| formula | space group | method | result |
|---|---|---|---|
| Rh<sub>2</sub>CuSi | P4/mmm | PBEsol | C<sub>13</sub> 180.1 GPa; C<sub>33</sub> 270.7 GPa; C<sub>44</sub> 105.5 GPa; Drude plasma energy ħω_p averaged over directions 5.016 eV; ab-plane unscreened plasma frequency 5.220 eV; free-carrier plasma energy in the c direction 4.581 eV |
| ScMnSi | P4/nmm | PBEsol | C<sub>13</sub> 78.85 GPa; C<sub>33</sub> 213.1 GPa; C<sub>44</sub> 69.25 GPa; highest spin magnetic moment among all atomic sites 1.933 Bohr magnetons; polycrystalline Poisson's ratio ν (Hill average) 0.279 |
| K2TeCl4 | I4/mmm | LDA | C<sub>13</sub> 8.37 GPa; C<sub>33</sub> 25.68 GPa; C<sub>44</sub> 7.75 GPa; polycrystalline Poisson's ratio ν (Hill average) 0.274; speed of sound (longitudinal, polycrystalline) 3.242 km s⁻¹; polycrystalline transverse sound velocity 1.808 km s⁻¹ |
| MgSc<sub>2</sub>Te<sub>4</sub> | R-3m | r²SCAN+D3(BJ) | C<sub>13</sub> 14.01 GPa; C<sub>33</sub> 48.17 GPa; C<sub>44</sub> 15.35 GPa; polycrystalline Poisson's ratio ν (Hill average) 0.227; speed of sound (longitudinal, polycrystalline) 3.484 km s⁻¹; polycrystalline transverse sound velocity 2.071 km s⁻¹ |
| MgAs2O6 | P-421m | PBEsol | C<sub>13</sub> 117.6 GPa; C<sub>33</sub> 375.9 GPa; C<sub>44</sub> 87.27 GPa |
| CoRhAl | P3m1 | PBEsol | C<sub>13</sub> 98.48 GPa; C<sub>33</sub> 368.8 GPa; C<sub>44</sub> 86.53 GPa; highest spin magnetic moment among all atomic sites 1.860 Bohr magnetons; polycrystalline Poisson's ratio ν (Hill average) 0.273; speed of sound (longitudinal, polycrystalline) 6.213 km s⁻¹ |
| Al3B2P3As2 | R3m | PBEsol | C<sub>13</sub> 51.07 GPa; C<sub>33</sub> 231.6 GPa; C<sub>44</sub> 45.52 GPa; polycrystalline Poisson's ratio ν (Hill average) 0.257; H<sub>V</sub> (empirical estimate) 8.411 GPa; speed of sound (longitudinal, polycrystalline) 7.235 km s⁻¹ |
| MgSnCl<sub>6</sub> | R-3 | HSE06 | C<sub>13</sub> 18.45 GPa; C<sub>33</sub> 62.02 GPa; C<sub>44</sub> 22.97 GPa; polycrystalline Poisson's ratio ν (Hill average) 0.200; speed of sound (longitudinal, polycrystalline) 4.024 km s⁻¹; polycrystalline transverse sound velocity 2.464 km s⁻¹ |
| La<sub>2</sub>Ni<sub>17</sub> | R-3m | PBEsol | C<sub>13</sub> 106.2 GPa; C<sub>33</sub> 295.6 GPa; C<sub>44</sub> 69.76 GPa; highest spin magnetic moment among all atomic sites 0.486 Bohr magnetons; polycrystalline Poisson's ratio ν (Hill average) 0.300; speed of sound (longitudinal, polycrystalline) 5.508 km s⁻¹ |